DFT results

With r2SCAN, we obtain for rhombohedral MgZn<sub>3</sub>(CO<sub>3</sub>)<sub>4</sub> [R-3] (absolute temperature 300 K) a cubic-to-harmonic force ratio in percent at classical thermal displacements of 12, a four-phonon scattering as a percentage of all scattering of heat-carrying phonons of 7 and a percentage contribution of tunneling to thermal conductivity of 11.